First-principles data

When gadolinium pyrogermanate (space group P1) is calculated with DFT (r2SCAN), the unit cell volume (Z = 6) is 859.3 Å³ and the volume per atom is 13.02 Å³. We ran PBE+D3 on helvine (Be3Mn4Si3O12S) (remark: D3 may have made this false) and found that its unit cell volume (Z = 2) is 559.8 Å³ and its volume per atom is 12.17 Å³.